TiNb2Se6 (No. 164) | RPBE (remark: on (0001)) | RPBE potential of zero charge U_PZC 0.79 V | areal double-layer capacitance Cdl from DFT-RPBE 11.8 μF/cm²